DFT results

Task: estimate the r2SCAN meta-GGA result for AuNbBaAs₂ (space group I4̄m2) (cell parameters taken from BaNbNiAs₂).
Answer: average nearest-neighbour interatomic distance 2.743 angstrom and mean Au-site bond distance (CN = 4) 2.586 angstrom

Q: What does r²SCAN+rVV10 with HSE06 band edges give for a vertical MoSTe/MoTeSe heterostructure of monolayers (remark: this method failed a lab check: barrier for holes)?
A: The valence band discontinuity ΔE_v (positive if higher in MoTeSe) is -0.929 eV.

Q: What does r²SCAN+rVV10 with HSE06 band edges give for F on O's site in Bi2O2Se (space group C2/c) (in the growth that favours it most)?
A: The defect formation energy E^f for a mid-gap Fermi level is -0.19 eV.

Task: estimate the DSH result for Li₄PoTe (space group P4/mmm).
Answer: theoretical E_gap 3.36 eV

Q: What does r²SCAN+U give for MnTiP₂O₈ (space group P2₁/m)?
A: The E above hull is 29 meV per atom and the ρ_calc is 3.33 g cm⁻³.

Q: What does r2SCAN meta-GGA give for CuPd₂Ti (space group P4/mmm)?
A: The Ti-site V_zz is 2.00 ×10²¹ V/m², the EFG asymmetry (Ti) is 0.00, the Ti quadrupolar coupling constant C_Q (absolute value) is 11.9 MHz, the highest-frequency Ti NQR line is 2.56 MHz, the Pd-site V_zz is -4.85 ×10²¹ V/m² and the EFG asymmetry (Pd) is 0.00.

Task: estimate the r2SCAN meta-GGA result for Ga₅AgY₆ (space group Cmmm) (remark: metallic, and in good metals electrons carry most of the heat).
Answer: K/G 1.94, longitudinal sound velocity 4.49 km/s, transverse sound velocity 2.48 km/s, mean sound velocity v_m 2.76 km/s, T_D 289 K and amorphous limit of the lattice thermal conductivity 0.65 W/mK

Task: estimate the rev-vdW-DF2 result for Te₄I (space group R3̄m).
Answer: formation enthalpy 0.08 eV per atom

Task: estimate the r²SCAN with HSE06 band edges result for a Fe substitutional on Li in Li₄GeO₄ (space group Cmcm) (Wyckoff position 8g (0.15, 0.27, 0.25)).
Answer: ZPL energy for electron capture by the +2 charge state 4.28 eV, Franck–Condon relaxation energy on electron trapping by the +2 charge state 1.08 eV, average phonon energy ⟨ħω⟩ for electron trapping at a defect of charge +2 78 meV, Huang–Rhys factor S (lower bound, electron capture, q = +2) 13.8, classical barrier for electron capture by multiphonon emission at a center of charge +2 2.38 eV and vertical emission energy for radiative electron capture by the +2 state 3.20 eV

Task: estimate the r²SCAN+rVV10 result for NaBNH₅ (space group Pbca).
Answer: elastic stiffness constant C44 6.0 GPa, elastic stiffness constant C55 8.4 GPa and elastic stiffness constant C66 5.2 GPa

Q: What does r2SCAN meta-GGA give for RuTc₃ (space group P6₃/mmc)?
A: The Im ε_inter at ħω = 3 eV is 35 and the Im ε_inter at ħω = 5 eV is 12.

Q: What does HSE06 hybrid DFT give for Cu₂ScY(110) (space group P4/mmm) (7.0 Å thick film)?
A: The work function φ is 3.25 eV.

Task: estimate the r²SCAN+rVV10 with HSE06 band edges result for Co(0001) on wolframite-type ZnWO₄(010).
Answer: Schottky barrier to the conduction band 0.63 eV

Q: What does r2SCAN meta-GGA give for ZnLiKS₂ (space group I4̄m2)?
A: The K/G is 1.80, the longitudinal sound velocity is 4.55 km/s, the transverse sound velocity is 2.57 km/s, the mean sound velocity v_m is 2.86 km/s, the T_D is 311 K and the amorphous limit of the lattice thermal conductivity is 0.72 W/mK.

Task: estimate the HSE06 hybrid DFT result for NbTaHf (space group P3m1).
Answer: theoretical E_gap 0.00 eV

Task: estimate the r²SCAN+rVV10 result for BiSbP (space group P1̄).
Answer: unscreened Drude ħω_p 2.87 eV, smallest principal value of unscreened ħω_p 1.84 eV, first (lowest) plasmon energy 15.85 eV, solar absorptivity of the opaque material 41 %, visible light transmittance of a 10 nm film 15 % and hyperbolic bandwidth 0.00 eV